First-principles data

We ran r²SCAN+rVV10 on rhombohedral Ag₃KTe₄V in R3m and found that its magnetic moment on the vanadium atom is 1.44 μB. We ran r2SCAN on triclinic HLi₂PSe₄ in P1 and found that its ΔH_f is -0.6 eV/atom.